compound; symmetry; theory; remark; formation energy [eV per atom]
rhombohedral Mn2PdN; R-3m; r2SCAN meta-GGA; -; -0.49
orthorhombic Pt2AlGe; Pmc21; DFT-LDA; doubtful: it includes the strain energy of another functional's geometry; -0.75
chalcopyrite silver aluminum disulfide; I-42d; optPBE-vdW; -; -0.91
tetragonal Ba2TaVO6; I4/mmm; r²SCAN+U; -; -3.23
Li3SbSe4; I-42m; r2SCAN meta-GGA; -; -0.90
cubic Ti3Mo5; Im-3m; SevenNet-l3i5 (machine-learned potential); -; -0.23
Zr4NiCo; I422; DFT (PBEsol); -; -0.32
CsRbTc2O8; R-3m; r2SCAN meta-GGA; -; -1.83
tetragonal FeNiIr4Ga2; P4/mmm; r2SCAN meta-GGA; -; -0.29
tetragonal AgInPb5; P4/mmm; PET-MAD-S 1.6 (machine-learned potential); -; 0.09
Sr2Eu2In2N; I41/amd; r²SCAN+rVV10; -; -0.73
orthorhombic CdNiSnO4; Imma; r²SCAN+U; -; -1.59